First-principles data

Crystal	Symmetry	Case	Theory	HSE06 minimum direct CB1–CB2 splitting near the CBM [eV]	HSE06 minimum same-k energy spacing from the lowest conduction band to the next near the conduction band minimum (up to 5 eV) [eV]
mercury tin fluoride (HgSnF6)	#2	carriers: electrons	hybrid DFT (HSE06)	2.17	2.17